GFN1-xTB (tight binding) run on B4NPAs2 (P-42m) finished: cell volume (Z = 1) = 87.60 Å³
r²SCAN run on GeSiP2 (R3m) finished: cell volume (hexagonal axes) = 266.3 Å³, number of atoms in the cell = 12
HSE06 run on In3Al2P3Sb2 (Imm2) finished: conventional cell volume = 532.7 Å³, number of formula units Z = 2
r²SCAN+U run on Sr2La2Cu3FeO10 (Pbam) finished: unit-cell volume = 449.6 Å³, number of atoms in the cell = 36
MACE-MPA-0 (machine-learned potential) run on CuBiO3 (R-3c) finished: unit cell volume (hexagonal axes) = 429.5 Å³, number of atoms in the cell = 30
r²SCAN+rVV10 run on UOF4 (R3m) finished: unit cell volume (hexagonal axes) = 841.9 Å³, number of formula units Z = 9
MACE-MPA-0 (machine-learned potential) run on Hg2PBr (R-3m) finished: cell volume V (hexagonal axes, 12 atoms) = 302.4 Å³
r²SCAN run on Sr4Ca3Pd2 (C2/m) finished: cell volume V = 690.8 Å³, number of formula units Z = 2, volume per atom = 38.38 Å³
r²SCAN run on Ba2Sr6Ca (C2/m) finished: unit cell volume = 1016 Å³, number of formula units Z = 2
r²SCAN run on AgAl3 (Cmmm) finished: volume of the unit cell = 130.7 Å³, number of atoms in the cell = 8
MACE-MPA-0 (machine-learned potential) run on Ni2ZnSnPb3 (Cm) finished: cell volume V (Z = 2) = 310.4 Å³
LDA run on SnGeSi4 (P3m1) finished: unit-cell volume = 265.7 Å³, number of formula units Z = 2